- Si-face 3C-SiC(111) with mixed Br/H/OLi termination (1/3 ML each) under −0.5% strain: GGA-PBEsol (remark: counted from the hydrogen-terminated face) induced surface stress -0.715 N/m
- Al2 As1 In1 P2 in I-4m2, no. 119: GFN1-xTB (tight binding) VRH shear modulus G 26.88 GPa, VRH Young's modulus 71.30 GPa, elastic tensor component C11 109.7 GPa, elastic tensor component C12 44.29 GPa, elastic tensor component C13 57.63 GPa, elastic tensor component C33 80.76 GPa
- Fe1 Ni1 in Pnma, no. 62: GGA-PBE maximum local moment m_max 2.65 μ_B, magnetisation μ0M 1.69 T, magnitude of the spin polarisation P at the Fermi energy 64 %, energy gain of the FM state over the most stable alternative spin configuration 58 meV per magnetic atom [observed: Fe0.5Ni0.5 (alloy, Fm-3m): ordered moment = 2.6 μB (for Fe, neutron diffraction and magnetometry); Fe1 Ni1 (Fm-3m): saturation magnetisation = 1.6 T (nominal composition, typical value)]
- Gd1 Lu1 Pd2 in Fm-3m, no. 225: r²SCAN D_calc 10.79 g cm⁻³, energy relative to competing phases 38 meV per atom, atomisation energy per atom 5.00 eV per atom, density of states at the Fermi level 0.55 per eV per atom